First-principles data

With LDA, we obtain for fluorite-type CrO2 [Fm-3m] a unit cell volume (12 atoms) of 98.07 Å³ and a volume per atom of 8.172 Å³.
With PET-OMat-S (machine-learned potential), we obtain for Mg2ZrTaN4 [Cmmm] a unit cell volume (16 atoms) of 173.4 Å³.
With PBEsol, we obtain for CrN [P63/mmc] a unit cell volume of 62.50 Å³ and a number of atoms in the cell of 8.
With optB88-vdW, we obtain for CsNbN2 [Fd-3m] a unit cell volume (32 atoms) of 714.3 Å³.
With LDA, we obtain for Zn4Se3S [Cm] a unit cell volume of 336.3 Å³, a number of atoms in the cell of 16 and a volume per atom of 21.02 Å³.
With LDA, we obtain for CdZnTe2 [P3m1] a unit cell volume (4 atoms) of 118.3 Å³.
With PBEsol, we obtain for WNbCN [Pm] a unit cell volume (8 atoms) of 91.04 Å³.
Calculations on CaSnO2S [P4mm] with LAK yield a unit cell volume (Z = 1) of 87.42 Å³.